r2SCAN+D3(BJ) predicts that BaClBr [Pnma] has a min. optical phonon freq. at Γ (imag. as negative) of 21.20 cm^-1, a direction-averaged optical dielectric constant of 3.161 and a long-wavelength index of refraction (isotropic average) of 1.778.
optB88-vdW gives ScZrN2 [P4/mmm] a min. optical phonon freq. at Γ (imag. as negative) of 240.2 cm^-1.
r2SCAN gives SrLaAuSTe2 [Cmcm] (+1.6% biaxial strain in the (001) plane, other dimensions held) a min. optical phonon freq. at Γ (imag. as negative) of -39.59 cm^-1.
EAM (force field) gives trigonal TaWCo4 [P-3m1] a min. optical phonon freq. at Γ (imag. as negative) of 56.73 cm^-1.
PBEsol predicts that rhombohedral Ge3C [R-3m] ((0001) in-plane biaxial strain of +2.4%, no out-of-plane cell relaxation) has a min. optical phonon freq. at Γ (imag. as negative) of 52.81 cm^-1.
PBEsol gives Mg2Zn4S5Se [Pmm2] a min. optical phonon freq. at Γ (imag. as negative) of -79.03 cm^-1.
PBEsol gives rhombohedral HgSiF6 [R-3] (using the HgGeF6 cell parameters) a min. optical phonon freq. at Γ (imag. as negative) of 84.94 cm^-1, a direction-averaged optical dielectric constant of 2.444, a long-wavelength index of refraction (isotropic average) of 1.563 and a birefringence (n_e − n_o) of 0.031.
r2SCAN predicts that tetragonal BaRh2Sb2 [I4/mmm] has a min. optical phonon freq. at Γ (imag. as negative) of 79.45 cm^-1.
PBEsol predicts that PbSi4C4Sn [P3m1] (on the lattice of GeSi4C4Sn) has a min. optical phonon freq. at Γ (imag. as negative) of -39.90 cm^-1.
SevenNet-0 (machine-learned potential) predicts that tetragonal Sr2CuInO3S [P4/nmm] ((001) in-plane biaxial strain of +1.6%, no out-of-plane cell relaxation) has a min. optical phonon freq. at Γ (imag. as negative) of -80.96 cm^-1.
r2SCAN+rVV10 predicts that Zr2S3Te [P3m1] (-1% biaxial strain in the (0001) plane) has a min. optical phonon freq. at Γ (imag. as negative) of 26.60 cm^-1.
PET-OMat-S (machine-learned potential) gives LiLaTe2 [P-3m1] a min. optical phonon freq. at Γ (imag. as negative) of 78.42 cm^-1.
PBEsol gives hexagonal CaTl2Bi2 [P63/mmc] a min. optical phonon freq. at Γ (imag. as negative) of 11.79 cm^-1.
r2SCAN gives monoclinic BeMn4Se2Te3 [Cm] (using the BeCd4Se2Te3 cell parameters) a min. optical phonon freq. at Γ (imag. as negative) of 42.02 cm^-1.
PBEsol gives tetragonal Ti4IrPt [P4/mmm] a min. optical phonon freq. at Γ (imag. as negative) of 86.75 cm^-1, an ab-plane electron-phonon resistivity at 300 K of 16.56 uOhm cm, a phonon resistivity ρ_ph parallel to c at T = 300 K of 24.36 uOhm cm, a λ_e-ph of 0.313 and an electronic mean free path at T = 300 K of 7.183 nm.
HSE12 gives rhombohedral CsNbO3 [R3m] a min. optical phonon freq. at Γ (imag. as negative) of 151.7 cm^-1.
LDA predicts that CdZn2As2 [R-3m] has a min. optical phonon freq. at Γ (imag. as negative) of -58.98 cm^-1.
MACE-MPA-0 (machine-learned potential) predicts that tetragonal YRh2NiB [P4/mmm] has a min. optical phonon freq. at Γ (imag. as negative) of 81.46 cm^-1.
PET-OMat-S (machine-learned potential) predicts that tetragonal ordered K1.5Rb0.5S [P-4m2] (at 0.5 GPa) has a min. optical phonon freq. at Γ (imag. as negative) of 60.03 cm^-1.
r2SCAN gives Al3PAsSb [P3m1] (+0.8% biaxial strain in the (11-20) plane) a min. optical phonon freq. at Γ (imag. as negative) of 59.70 cm^-1, a direction-averaged lattice contribution to the thermal conductivity at 300 K of 36.52 W/mK, an in-plane (⊥ c) lattice thermal conductivity at 300 K of 42.46 W/mK, a c-axis κ_lat at 300 K of 24.66 W/mK and a directionally averaged lattice thermal conductivity at 300 K without isotope scattering of 37.24 W/mK.
MACE-MPA-0 (machine-learned potential) predicts that SiSn [P63mc] (-1.5% biaxial strain in the (0001) plane) has a min. optical phonon freq. at Γ (imag. as negative) of 34.42 cm^-1.
r2SCAN gives tetragonal Co2RuSi2 [I4/mmm] a min. optical phonon freq. at Γ (imag. as negative) of -52.50 cm^-1.
PBEsol gives trigonal NiCu3Ag2 [P-3m1] (+2% [0001] uniaxial strain) a min. optical phonon freq. at Γ (imag. as negative) of 45.79 cm^-1.
optB88-vdW predicts that Ba2AuAs [Fm-3m] has a min. optical phonon freq. at Γ (imag. as negative) of 59.68 cm^-1.
vdW-DF2 predicts that tetragonal TaPd2Ni [P4/mmm] has a min. optical phonon freq. at Γ (imag. as negative) of 86.19 cm^-1.
EAM (force field) predicts that tetragonal PtAu4 [I4/m] ((100) in-plane biaxial strain of +1.5%, no out-of-plane cell relaxation) has a min. optical phonon freq. at Γ (imag. as negative) of 50.49 cm^-1.
HSE06 predicts that W2NiAl3 [R-3m] has a min. optical phonon freq. at Γ (imag. as negative) of 115.2 cm^-1.
LDA gives tetragonal Ir4Zn3Sn [I4/mmm] a min. optical phonon freq. at Γ (imag. as negative) of 93.20 cm^-1.
MACE-MPA-0 (machine-learned potential) predicts that D022 VAl3 ((110) in-plane biaxial strain of +1%, no out-of-plane cell relaxation) has a min. optical phonon freq. at Γ (imag. as negative) of 186.0 cm^-1.
SevenNet-0 (machine-learned potential) predicts that trigonal LaZrCo2Ge2 [P-3m1] has a min. optical phonon freq. at Γ (imag. as negative) of 68.45 cm^-1.
PBEsol gives orthorhombic Li3ClI2 [Imm2] (under biaxial strain of +1.5% in the (001) plane) a min. optical phonon freq. at Γ (imag. as negative) of 44.07 cm^-1, a direction-averaged optical dielectric constant of 3.135 and a long-wavelength index of refraction (isotropic average) of 1.770.
BEEF-vdW predicts that Ag2RuBr6 [R-3] has a min. optical phonon freq. at Γ (imag. as negative) of 24.01 cm^-1.